First-principles data

At the r²SCAN level, Sr2HfFeO6 (Fm-3m) shows a V/N of 12.1 Å^3/atom.
At the r²SCAN+rVV10 level, hexagonal Ge2Sb2Te5 (P-3m1) shows a V/N of 29.9 Å^3/atom.